Simulation summary

r²SCAN+rVV10 run on monoclinic Sr2PtBr8 (strontium platinum bromide) in No. 12 finished: hole mass (along b) = 0.83 m_e, hole mass (normal to the ab plane) = 2.3 m_e, hole mass (along a) = 25 m_e
DFT-r2SCAN run on orthorhombic Rb5NbO4F2 in No. 38 finished: hole mass (along a) = 2.3 m_e
r²SCAN+rVV10 run on monoclinic Rb2ZrBr8 (rubidium zirconium bromide) in No. 12 finished: hole mass (along b) = 0.78 m_e, hole mass (at 13° from [10−1]) = 5.6 m_e, hole mass (at 9° from [101]) = 14 m_e
r²SCAN+U+rVV10 run on triclinic CuFeIBr3 in No. 1 finished: hole mass (at 4° from [1−10]) = 1.8 m_e, hole mass (at 7° from the normal to the ab plane) = 5.3 m_e, hole mass (at 6° from [110]) = 20 m_e
r²SCAN+rVV10 run on monoclinic C14H20N2O2 in No. 14 finished: hole mass (at 3° from a) = 26 m_e
r²SCAN+U run on rhombohedral CoRh2TiO6 (cobalt rhodium titanium oxide) in No. 146 finished: hole mass (in the ab plane) = 4.5 m_e, hole mass (along c) = 2.3 m_e
DFT-r2SCAN run on rhombohedral MgAl2O4 (magnesium aluminum oxide) in No. 160 finished: hole mass (in the ab plane) = 4.6 m_e
r²SCAN+U run on KFeGaF6 in C2/c finished: hole mass (along a) = 38 m_e
DFT-r2SCAN run on Li3MnTi2S6 in C2/m finished: hole mass (along b) = 1.0 m_e, hole mass (at 8° from a) = 6.4 m_e, hole mass (at 8° from the normal to the ab plane) = 32 m_e
r²SCAN+rVV10 run on C12H12FeO6 in P21/c finished: hole mass (along [10−1]) = 0.52 m_e, hole mass (along b) = 2.6 m_e, hole mass (at 30° from the normal to the ab plane) = 44 m_e
r²SCAN+rVV10 run on TeSeI2 in Cm finished: hole mass (at 12° from [10−1]) = 0.24 m_e, hole mass (along b) = 1.8 m_e, hole mass (at 26° from [101]) = 2.4 m_e
DFT-r2SCAN run on rhombohedral Ba6W2ON6 in No. 148 finished: hole mass (in the ab plane) = 1.9 m_e, hole mass (along c) = 1.7 m_e
DFT-r2SCAN run on corundum-type In2O3 in No. 167 finished: hole mass (in the ab plane) = 3.9 m_e, hole mass (along c) = 2.7 m_e
DFT-r2SCAN run on monoclinic Ag2TeSeS2 in No. 9 finished: hole mass (along b) = 0.76 m_e, hole mass (at 15° from [10−1]) = 1.4 m_e, hole mass (at 5° from [101]) = 3.3 m_e
DFT-r2SCAN run on trigonal Rb3KCd2H8 (rubidium potassium cadmium hydride) in No. 164 finished: hole mass (in the ab plane) = 4.8 m_e, hole mass (along c) = 0.95 m_e
r²SCAN+rVV10 run on monoclinic Ba6BiSb2As in No. 14 finished: hole mass (along b) = 2.7 m_e, hole mass (at 5° from a) = 3.0 m_e, hole mass (at 5° from the normal to the ab plane) = 5.5 m_e
DFT-r2SCAN run on Pr4SmN5 in I4 finished: hole mass (in the ab plane) = 0.48 m_e, hole mass (along c) = 0.50 m_e
r²SCAN+rVV10 run on Cs2NaAlP2 in Ibam finished: hole mass (along c) = 1.2 m_e, hole mass (along a) = 2.0 m_e, hole mass (along b) = 22 m_e
r²SCAN+U+rVV10 run on MnNpCl5 in C2/c finished: hole mass (along [101]) = 1.5 m_e
DFT-r2SCAN run on monoclinic Au2Ga2Se3S in No. 5 finished: hole mass (at 18° from [10−1]) = 1.0 m_e, hole mass (at 22° from the normal to the bc plane) = 1.4 m_e, hole mass (along b) = 3.3 m_e
r²SCAN+rVV10 run on triclinic AsHSe2 in No. 2 finished: hole mass (at 24° from [1−10]) = 0.12 m_e, hole mass (at 24° from a) = 0.36 m_e, hole mass (at 14° from c) = 1.4 m_e
DFT-r2SCAN run on PbCd4O5 in I4/m finished: hole mass (in the ab plane) = 7.8 m_e, hole mass (along c) = 0.21 m_e
DFT-r2SCAN run on tetragonal CaCu2SiS4 in No. 121 finished: hole mass (in the ab plane) = 1.1 m_e, hole mass (along c) = 0.82 m_e
r²SCAN+rVV10 run on RbGeI2Br in Cm finished: hole mass (at 7° from a) = 0.071 m_e, hole mass (along b) = 0.086 m_e, hole mass (at 7° from the normal to the ab plane) = 0.20 m_e
r²SCAN+U+rVV10 run on triclinic Cr(NH3)4(OH)Cl2·2H2O in No. 2 finished: hole mass (at 3° from b) = 10 m_e
r²SCAN+rVV10 run on monoclinic CsCuInCl6 (cesium copper indium chloride) in No. 5 finished: hole mass (at 3° from a) = 13 m_e, hole mass (along b) = 37 m_e
r²SCAN+rVV10 run on Tl3YSc2Te6 in C2/m finished: hole mass (at 2° from the normal to the ab plane) = 0.13 m_e, hole mass (across that direction) = 0.28 m_e
DFT-r2SCAN run on Y2CrO6 in I-42m finished: hole mass (in the ab plane) = 2.2 m_e
r²SCAN+U run on rhombohedral CoIrF6 (cobalt iridium fluoride) in No. 148 finished: hole mass (in the ab plane) = 14 m_e, hole mass (along c) = 22 m_e
DFT-r2SCAN run on orthorhombic La2NpN4 (lanthanum neptunium nitride) in No. 55 finished: hole mass (along a) = 8.9 m_e, hole mass (along b) = 12 m_e
r²SCAN+U run on monoclinic NiTi2O5 (nickel titanium oxide) in No. 15 finished: hole mass (at 3° from c) = 5.5 m_e, hole mass (along b) = 6.1 m_e, hole mass (at 3° from the normal to the bc plane) = 26 m_e
DFT-r2SCAN run on orthorhombic Ba3MgGe2 (barium magnesium germanide) in No. 72 finished: hole mass (along c) = 0.53 m_e, hole mass (along a) = 0.66 m_e, hole mass (along b) = 1.8 m_e